DFT results

bond-order (force field) gives CdZnTe2 (space group P3m1) a cell volume V of 122.8 Å³, a number of formula units Z of 1 and a volume per atom of 30.71 Å³.
PBE gives Ti3C2Si (space group P63/mmc) a volume of the unit cell (12 atoms) of 145.2 Å³ and a volume per atom of 12.10 Å³.
PBEsol predicts that BaEr2ZnO5 (space group Pnma) has a volume of the conventional unit cell of 476.3 Å³, a number of atoms in the cell of 36 and a volume per atom of 13.23 Å³.
PBE+SOC gives sylvite (muriate of potash) a volume of the conventional unit cell of 259.8 Å³, a number of atoms in the cell of 8 and a volume per atom of 32.48 Å³.
optPBE-vdW predicts that ZrTa5Si4 (space group P4/m) has a cell volume of 164.2 Å³ and a number of atoms in the cell of 10.
r2SCAN predicts that Sc2OTe2 (space group C2/m) has a unit cell volume (Z = 4) of 486.0 Å³.
r2SCAN predicts that Nb4W5 (space group I4/mmm) has a unit-cell volume (18 atoms) of 300.2 Å³.
SCAN+rVV10 gives Pd4Mo (space group R-3m) a unit cell volume (hexagonal axes, Z = 3) of 222.0 Å³.
r2SCAN+rVV10 predicts that C5H16CrN2O4 (space group P-1) has a volume of the unit cell of 435.7 Å³, a number of atoms in the cell of 56 and a volume per atom of 7.780 Å³.
r2SCAN+U gives ZrTi2O5 (space group P2/c) a conventional cell volume of 904.0 Å³ and a number of formula units Z of 10.
r2SCAN predicts that Sc2GeTe4 (space group C2/m) has a unit-cell volume of 419.2 Å³ and a number of atoms in the cell of 14.
HSE06 gives Li2SrCaMg2Si2N6 (space group C2) a volume of the conventional unit cell of 334.5 Å³, a number of atoms in the cell of 28 and a volume per atom of 11.95 Å³.
LDA gives Sn4S3Te (space group R-3m) a conventional cell volume (hexagonal axes) of 595.2 Å³ and a number of formula units Z of 3.
r2SCAN predicts that La4SiSeS2 (space group P2/m) has a unit cell volume (8 atoms) of 221.4 Å³ and a volume per atom of 27.67 Å³.
r2SCAN gives CaRu2GeC (space group Cmcm) a unit cell volume (Z = 4) of 314.6 Å³ and a volume per atom of 15.73 Å³.
LDA predicts that Sc6As2PSe3 (space group C2/m) has a unit cell volume (Z = 2) of 453.4 Å³.
HSE06 gives KClO3 (Berthollet's salt) (space group R3m) a volume of the unit cell (hexagonal axes) of 262.2 Å³ and a number of formula units Z of 3.
r2SCAN gives Rb4TeSSe4 (space group Cm) a unit-cell volume of 702.1 Å³ and a number of formula units Z of 2.
SevenNet-l3i5 (machine-learned potential) gives Y3CH5 (space group P-62m) a volume of the unit cell (9 atoms) of 112.3 Å³.
PBEsol gives In5PAs4 (space group Imm2) a unit cell volume of 553.1 Å³ and a number of atoms in the cell of 20.
SevenNet-l3i5 (machine-learned potential) gives Sc2Zr3Zn2 (space group R3m) a volume of the unit cell (hexagonal axes) of 434.2 Å³ and a number of atoms in the cell of 21.
r2SCAN+D3(BJ) predicts that ordered Mg0.8Zn0.2Se (space group I4/m) has a unit-cell volume (20 atoms) of 395.1 Å³.
r2SCAN predicts that Ru2Al3 (space group I4/mmm) has a unit cell volume of 135.2 Å³ and a number of formula units Z of 2.
PET-OMat-S (machine-learned potential) predicts that Ru2AgCu5 (space group P4/mmm) has a volume of the conventional unit cell of 105.7 Å³ and a number of atoms in the cell of 8.
PBE predicts that Y4CoPt6Ga6 (space group Im-3m) has a volume of the unit cell (Z = 2) of 611.0 Å³.
r2SCAN gives FeMoAl (space group P-3m1) (remark: not the ground state) a conventional cell volume of 82.88 Å³ and a number of atoms in the cell of 6.
r2SCAN+rVV10 predicts that Hf2Pt2Se7Te (space group P3m1) has a cell volume of 289.8 Å³, a number of atoms in the cell of 12 and a volume per atom of 24.15 Å³.
r2SCAN gives ZrTiPd (space group P4/mmm) a unit cell volume of 108.0 Å³, a number of atoms in the cell of 6 and a volume per atom of 18.00 Å³.
MACE-MPA-0 (machine-learned potential) gives ordered Mg0.75Cd0.25O (space group Imm2) a volume of the unit cell (16 atoms) of 200.0 Å³ and a volume per atom of 12.50 Å³.
r2SCAN gives Si2BAs (space group C222) a unit cell volume of 389.5 Å³, a number of formula units Z of 6 and a volume per atom of 16.23 Å³.
r2SCAN predicts that Sc15CoGe32 (space group Cm) has a unit cell volume (96 atoms) of 1750 Å³.
PET-OMat-S (machine-learned potential) predicts that NbMoAs2 (space group Imm2) has a cell volume V (8 atoms) of 136.4 Å³ and a volume per atom of 17.06 Å³.